Simulation summary

When SnRhS (space group P2₁/c) is calculated with DFT-PBE, the magnetic moment is 0.00 μB/formula unit.
When Na2WO4 (space group Fd-3m) is calculated with DFT-r2SCAN, the net moment per formula unit is 0.00 μB.
When RbAgP (space group P63/mmc) is calculated with r2SCAN+rVV10 (remark: the magnetic order is undecided), the total spin moment is 0.23 μB/formula unit.
When Zr₂Te₃F₂ (space group P2₁/c) is calculated with r2SCAN+rVV10, the total magnetic moment per formula unit is 0.00 μB.